First-principles data

CdZnSi2As4 (I-4); sX-LDA; unit-cell volume (16 atoms) 352.1 Å³; volume per atom 22.01 Å³
tetragonal Ir8Cu (#139); PET-MAD-S 1.6 (machine-learned potential); unit cell volume (Z = 2) 252.2 Å³; volume per atom 14.01 Å³
rhombohedral Ba2HgCu (#160); GGA-PBEsol; volume of the conventional unit cell (hexagonal axes) 457.5 Å³; number of atoms in the cell 12; volume per atom 38.12 Å³
InAl2Sb3 (I-4m2); DFT-LDA; unit cell volume 363.4 Å³; number of atoms in the cell 12